{"compound": "YAl3N4", "space_group": "P-43m, no. 215", "method": "SevenNet-l3i5 (machine-learned potential)", "unit cell volume (Z = 1) [Å³]": 100.4}
{"compound": "KSeO2F", "space_group": "P21/m, no. 11", "method": "r2SCAN", "unit cell volume (Z = 2) [Å³]": 183.3}